DFT results

hexagonal La5Pb3Cl (P6_3/mcm, no. 193) by PET-OMat-S (machine-learned potential) -> volume of the conventional unit cell (Z = 2) 574.5 Å³
tetragonal Rb4Mn3F10 (I4/mmm, no. 139) by r2SCAN+U -> volume of the conventional unit cell (34 atoms) 554.2 Å³